Calculated properties

* PbYCl$_{5}$ (P2$_{1}$/c): r2SCAN+rVV10 unit cell volume (Z = 4) 700.3 Å³
* TaW$_{2}$N$_{3}$ (R32): PET-OMat-S (machine-learned potential) unit cell volume (hexagonal axes, Z = 3) 190.6 Å³, volume per atom 10.59 Å³
* 3C-silicon carbide (F$\bar{4}$3m): DFT (PBE) unit-cell volume 85.18 Å³, number of formula units Z 4, volume per atom 10.65 Å³
* YGaSc2Al2N6 (C2): MACE-MPA-0 (machine-learned potential) cell volume (Z = 2) 259.5 Å³
* WS3 (Pm-3m): DFT (r2SCAN) conventional cell volume (4 atoms) 101.6 Å³
* iridium (Ir) (Fd$\bar{3}$m): DFT (r2SCAN) unit-cell volume (24 atoms) 369.5 Å³
* SrCaZr7O16 (R3): r2SCAN0 cell volume V (hexagonal axes) 930.0 Å³, number of formula units Z 3
* SnTa$_{4}$C$_{3}$Ge$_{2}$ (P3m1): PET-MAD-S 1.6 (machine-learned potential) (remark: doubtful: it relaxed to a cell whose proportions differ from the given one's by over 8%) unit-cell volume (Z = 1) 173.0 Å³